NbGaO4 (C2/m) by DFT-PBEsol → lowest ω_opt(Γ) (< 0 if imaginary) 106.8 cm⁻¹, coefficient of linear expansion at 300 K averaged over the three principal axes 3.529 10⁻⁶/K, average Grüneisen parameter at 300 K 0.766, constant-pressure heat capacity at 300 K 112.74 J/(mol K), entropy at 298.15 K 109.62 J/(mol K)
CuTlTeS3 (Cmcm) by DFT-r2SCAN → convex hull distance ΔE_hull 76 meV per atom, cohesive energy E_c 3.02 eV atom⁻¹, N(E_F) 0.30 per eV per atom, γ_bare 4.26 mJ/(mol K²), volumetric mass density 5.99 g/cc, energy of formation including the spin-orbit interaction -0.134 eV atom⁻¹
Hf3AsN (Cmcm) by DFT-r2SCAN → convex hull distance ΔE_hull 0.0 meV per atom, cohesive energy E_c 6.68 eV atom⁻¹, N(E_F) 0.28 per eV per atom, γ_bare 3.30 mJ/(mol K²), volumetric mass density 12.97 g/cc, energy of formation including the spin-orbit interaction -1.334 eV atom⁻¹
Sn7La3 (Cmmm) by DFT-r2SCAN → convex hull distance ΔE_hull 1 meV per atom, cohesive energy E_c 4.13 eV atom⁻¹, N(E_F) 0.45 per eV per atom, γ_bare 10.6 mJ/(mol K²), volumetric mass density 7.18 g/cc, energy of formation including the spin-orbit interaction -0.669 eV atom⁻¹
BiCu6Se6 (Pnma) by DFT-r2SCAN → convex hull distance ΔE_hull 28 meV per atom, cohesive energy E_c 3.35 eV atom⁻¹, N(E_F) 0.29 per eV per atom, γ_bare 8.8 mJ/(mol K²), volumetric mass density 6.81 g/cc, energy of formation including the spin-orbit interaction -0.197 eV atom⁻¹
Co2SnGe (P21/c) by DFT-r2SCAN → convex hull distance ΔE_hull 98 meV per atom, cohesive energy E_c 4.10 eV atom⁻¹, N(E_F) 0.63 per eV per atom, γ_bare 5.92 mJ/(mol K²), volumetric mass density 8.81 g/cc, energy of formation including the spin-orbit interaction 0.046 eV atom⁻¹
ZnSrAs2O7 (P21/c) by DFT-r2SCAN → S_vib(50 K) 19 J/(mol K), S_vib(100 K) 66 J/(mol K), S_vib(200 K) 157 J/(mol K), S_vib(298 K) 231 J/(mol K), S_vib(600 K) 390 J/(mol K), S_vib(1000 K) 522 J/(mol K)
CuPd5 (C2/m) by DFT-r2SCAN → convex hull distance ΔE_hull 11 meV per atom, cohesive energy E_c 4.10 eV atom⁻¹, N(E_F) 1.17 per eV per atom, γ_bare 16.56 mJ/(mol K²), volumetric mass density 11.4 g/cc
D019 SnV3 by PBEsol+DMFT → electronic specific heat coefficient 19.836 mJ/(mol K²)
Rh7Sc4P6 (Im-3m) by DFT-r2SCAN → convex hull distance ΔE_hull 47 meV per atom, cohesive energy E_c 5.57 eV atom⁻¹, N(E_F) 0.40 per eV per atom, γ_bare 16.1 mJ/(mol K²), volumetric mass density 7.24 g/cc
YCeSeS (R3m) by DFT-r2SCAN → convex hull distance ΔE_hull 0.0 meV per atom, cohesive energy E_c 5.60 eV atom⁻¹, N(E_F) 0.54 per eV per atom, γ_bare 5.12 mJ/(mol K²), volumetric mass density 5.85 g/cc
CoLaGe2Si (Fmm2) by PBEsol+DMFT → electronic specific heat coefficient 4.730 mJ/(mol K²)